{"compound": "Cs₂ZnI₃Cl", "space_group": "Immm, #71", "method": "HLE17", "CBM effective mass [m0]": 0.60}
{"compound": "LaScAg", "space_group": "P4/nmm", "method": "r²SCAN", "size of the Sc NMR quadrupolar coupling C_Q [MHz]": 6.69, "maximum scandium nuclear quadrupole resonance (NQR) frequency [MHz]": 1.43, "silver electric field gradient (V_zz) [×10²¹ V/m²]": 5.14, "silver electric field gradient (EFG) asymmetry parameter": 0.00}
{"compound": "GeNb₂O₇", "space_group": "P2₁/c, #14", "method": "r2SCAN+rVV10", "E_form [eV atom⁻¹]": -2.59}
{"compound": "vanadium cobalt hydride V₇Co₅H₁₀", "space_group": "P4/mmm, #123", "method": "r²SCAN", "maximum atomic magnetic moment μ_max [Bohr magnetons]": 1.99, "saturation magnetization [T]": 0.69, "magnitude of the spin polarisation P at the Fermi energy [%]": 11}
{"compound": "lutetium nickel silicide LuNi₂Si₃", "space_group": "I4/mmm, #139", "method": "r²SCAN", "density ρ [g/cm3]": 7.18, "E_hull (compound itself excluded from the hull) [meV/atom]": 20, "cohesive energy [eV atom⁻¹]": 5.30, "DOS at E_F [per eV per atom]": 0.40}
{"compound": "strontium bismuth arsenide SrBi₂As₂", "space_group": "R3̄m, #166", "method": "r2SCAN+rVV10", "strontium electric field gradient (V_zz) [×10²¹ V/m²]": 1.12, "strontium electric field gradient (EFG) asymmetry parameter": 0.00, "size of the Sr NMR quadrupolar coupling C_Q [MHz]": 8.27, "maximum strontium nuclear quadrupole resonance (NQR) frequency [MHz]": 1.38, "bismuth electric field gradient (V_zz) [×10²¹ V/m²]": -43.5, "bismuth electric field gradient (EFG) asymmetry parameter": 0.00}
{"compound": "Gd₃Ag₂Al₇ intermetallic", "space_group": "R3̄m, #166", "method": "r²SCAN", "partial DOS of Gd 5d states at E_F per eV and Gd atom": 0.62, "partial DOS of Gd 4f states at E_F per eV and Gd atom": 0.040, "partial DOS of Ag 4d states at E_F per eV and Ag atom": 0.042, "partial DOS of Al 3p states at E_F per eV and Al atom": 0.21}
{"compound": "lanthanum iridium palladium germanide La₂IrPdGe₄", "space_group": "Amm2, #38", "method": "r²SCAN", "imaginary part of the interband dielectric function at 3 eV": 11, "imaginary part of the interband dielectric function at 5 eV": 9.5}
{"compound": "V₅Ru₄Pt intermetallic", "space_group": "P4/mmm, #123", "method": "r²SCAN", "magnetic moment per atom [μB per atom]": 0.10}
{"compound": "Na₅CoO₂S", "space_group": "P4/mmm, #123", "method": "r2SCAN and HSE06", "static dielectric constant κ": 9.6}
{"compound": "Pt₂IrCu₃ intermetallic", "space_group": "P4/mmm, #123", "method": "HISS", "theoretical electronic band gap [eV]": 0.00}
{"compound": "alpha-Pa", "method": "r²SCAN", "reflectivity at 450 nm [%]": 64, "reflectivity at 550 nm [%]": 74, "reflectivity at 633 nm [%]": 76, "reflectivity at 650 nm [%]": 77}